## intermetallic LiMgAuSn in No. 216
r2SCAN results
unscreened plasma energy of the conduction electrons: 3.89 eV
lowest bulk plasmon energy: 12.98 eV
percentage of solar radiation absorbed by an opaque slab: 45 %
daylight transmittance of a 10 nm film: 15 %
mean imaginary dielectric constant ε₂ due to interband transitions at wavelengths of 800 to 2500 nm: 20

## Mg4Nb2O9 in P-3c1
GW (G0W0 from r2SCAN) results
computed bandgap: 6.1 eV

## intermetallic Zr₈Bi in No. 139, (001) surface plane, 8.4 Å thick
r2SCAN results
specific surface energy: 1.5 J/m²

## actinium beryllium aluminum oxide (AcBeAlO₄) in No. 82
r2SCAN shifted to the HSE06 gap results
direct absorption onset at α = 1 μm⁻¹: 6.33 eV
computed onset energy in excess of the band gap Eg: 0.62 eV
direct absorption onset at α = 10 μm⁻¹: 7.40 eV
direct optical absorption coefficient α at λ = 589 nm: 0.00 per μm
ideal solar cell efficiency for a 0.5 μm thick absorber with direct absorption only: 0.0 %